Within PBEsol+DMFT, the hafnium titanium niobium nitride Hf<sub>2</sub>TiNbN (space group #123) is found to have a γ of 8.275 mJ/(mol K²).
Zr<sub>2</sub>CrWTa<sub>4</sub>C<sub>8</sub> (space group #2) was studied in PBEsol+DMFT, where its γ equals 39.95 mJ/(mol K²).
ordered Fe<sub>3</sub>Al<sub>0.25</sub>Ga<sub>0.75</sub> (space group #44) was studied in PBEsol+DMFT, where its γ equals 79.20 mJ/(mol K²).
the calcium scandium titanium phosphide CaSc<sub>2</sub>TiP<sub>4</sub> (space group #10) was studied in PBEsol+DMFT, where its γ equals 3.208 mJ/(mol K²).
intermetallic CoNiPt<sub>2</sub> (space group #47) (1 + 1 superlattice) was studied in PBEsol+DMFT, where its γ equals 48.28 mJ/(mol K²).
Within PBEsol+DMFT, intermetallic TaAlCo<sub>4</sub>Mo<sub>2</sub> (space group #115) is found to have a γ of 2.392 mJ/(mol K²).
Within PBEsol+DMFT, ZrRhAuZn (space group I-4m2) is found to have a γ of 2.708 mJ/(mol K²).
NiZnAs (space group F-43m) was studied in PBEsol+DMFT, where its γ equals 3.282 mJ/(mol K²).
Within PBEsol+DMFT, intermetallic Zr<sub>6</sub>NiGa<sub>2</sub> (space group #189) is found to have a γ of 24.588 mJ/(mol K²).
intermetallic Rh<sub>2</sub>Pt<sub>7</sub> (space group #69) (on the lattice of Co2Pt7) was studied in PBEsol+DMFT, where its γ equals 47.583 mJ/(mol K²).
Within PBEsol+DMFT, intermetallic Co<sub>10</sub>CuNi (space group #8) is found to have a γ of 194.5 mJ/(mol K²).
Within PBEsol+DMFT, Hf3Ti3CoSb2 (space group P-62m) is found to have a γ of 17.343 mJ/(mol K²).